r²SCAN+rVV10 predicts that CuNaSe2 (Pnnm, No. 58) has a cell volume V of 176.1 Å³, a number of atoms in the cell of 8 and a volume per atom of 22.01 Å³. r²SCAN gives Au2Ag3Pd2 (C2/m, No. 12) a cell volume V (14 atoms) of 232.1 Å³. TPSS gives AlSb (F-43m) a cell volume V (8 atoms) of 239.3 Å³. GGA-PBEsol predicts that Ag5Hf (P-62m, No. 189) has a cell volume V of 103.3 Å³ and a number of formula units Z of 1. TPSS predicts that ScAlN2 (R-3m) has a cell volume V (hexagonal axes, 12 atoms) of 119.5 Å³. HSE predicts that Nb3VSi2Sn2 (P-6m2, No. 187) has a cell volume V (16 atoms) of 290.9 Å³. PET-MAD-S 1.6 (machine-learned potential) gives Mo4W3 (C2/m, No. 12) a cell volume V of 222.4 Å³ and a number of formula units Z of 2. rVV10 gives FeC2N2S2 (P-1, No. 2) a cell volume V (Z = 1) of 109.3 Å³. r²SCAN+SOC predicts that ZnRu2W (Fm-3m, No. 225) has a cell volume V (16 atoms) of 224.5 Å³ and a volume per atom of 14.03 Å³. r²SCAN predicts that Sn2Sr3 (P43212, No. 96) has a cell volume V (Z = 4) of 706.6 Å³. r²SCAN+U+rVV10 predicts that In2MnBr6Cl2 (C2/m, No. 12) has a cell volume V (22 atoms) of 693.4 Å³. r²SCAN predicts that GaTm2As2 (P4/nmm, No. 129) has a cell volume V of 221.7 Å³ and a number of atoms in the cell of 10. MACE-MPA-0 (machine-learned potential) predicts that ilmenite-type zinc metatitanate (R-3, No. 148) has a cell volume V (hexagonal axes, Z = 6) of 321.9 Å³. r²SCAN+D3(BJ) gives ZrCr2Se8 (P-3m1) a cell volume V of 287.9 Å³, a number of atoms in the cell of 11 and a volume per atom of 26.17 Å³. optB88-vdW gives LaCo2Ge2 (I4/mmm) a cell volume V (Z = 2) of 175.2 Å³. PET-OMat-S (machine-learned potential) predicts that Pd2B (Pnnm, No. 58) has a cell volume V of 77.69 Å³ and a number of formula units Z of 2. rev-vdW-DF2 gives Ga2Mg (P63/mmc, No. 194) a cell volume V of 114.5 Å³ and a number of atoms in the cell of 6. SevenNet-0 (machine-learned potential) predicts that Al3MnY3SiGe (P-6, No. 174) has a cell volume V of 175.8 Å³, a number of atoms in the cell of 9 and a volume per atom of 19.53 Å³. r²SCAN predicts that ReMoSi4 (P4/mmm, No. 123) has a cell volume V of 79.08 Å³ and a number of atoms in the cell of 6. optB88-vdW gives CuPtPTe2 (Cmc21, No. 36) a cell volume V of 456.7 Å³, a number of formula units Z of 4 and a volume per atom of 22.84 Å³. r²SCAN+rVV10 gives Sr3Y2Sb4 (Pmc21) a cell volume V (Z = 8) of 2450 Å³. r²SCAN gives Ru4Nb3Hf (Pmmm, No. 47) a cell volume V of 128.5 Å³, a number of atoms in the cell of 8 and a volume per atom of 16.06 Å³. GGA-PBEsol predicts that InSc2YN4 (R-3m, No. 166) has a cell volume V (hexagonal axes, Z = 3) of 295.2 Å³. GGA-PBEsol gives Sn5SSe4 (I4/mmm, No. 139) a cell volume V (20 atoms) of 514.6 Å³.